Calculated properties

HSE gives MoF3 (space group R-3c) a total spin moment of 0.00 μB per formula unit.
GGA-PBEsol gives Co3Ni (space group Pm-3m) a total spin moment of 5.57 μB/formula unit.
LDA gives NpPt (space group Cmcm) (remark: other calculations of this phase find no net moment) a magnetic moment of 3.79 μB per formula unit.
r2SCAN+U predicts that MnFeGa2Rh4O12 (space group P1) (remark: the magnetic order is undecided) has a net magnetisation of 1.0 μB per formula unit.
r²SCAN gives AgAl3O5 (space group C2/m) a total spin moment of 0.00 μB/formula unit.
r²SCAN gives GaSi18As6 (space group P-31m) a magnetic moment per formula unit of 0.00 μB.
r2SCAN+U predicts that CaThV2O8 (space group I-4m2) has a magnetic moment of 0.00 μB/formula unit.
PBEsol+SOC predicts that SrFeAl2 (space group Cmcm) (remark: not the ground state) has a total magnetic moment of 1.66 μB/formula unit.
HSE06+D3 predicts that Si6Sb3As (space group Pm) has a net magnetic moment of 0.00 μB per formula unit.
TM gives Mn2FeNi2CoAl2 (space group P-4m2) (remark: another spin order may be lower) a magnetic moment of 9.00 μB/formula unit.
HSE predicts that Gd7TiV7SiO32 (space group Fmm2) (remark: the magnetic order is undecided) has a net magnetic moment of 7.00 μB per formula unit.
r²SCAN predicts that TaFe3Ir4Sb4 (space group P-43m) has a net moment per formula unit of 0.00 μB.
r²SCAN predicts that CrAu4 (space group I4/m) has a total magnetic moment of 0.00 μB per formula unit.
r²SCAN predicts that RbAg3Al2 (space group Cmcm) has a magnetic moment of 0.00 μB per formula unit.
r²SCAN predicts that Ir3Zn (space group I4/mmm) has a magnetic moment of 0.00 μB per formula unit.
r2SCAN+rVV10 gives Cs8MnAu8I15Br8 (space group P1) (remark: the magnetic order is undecided) a magnetic moment per formula unit of 4.98 μB.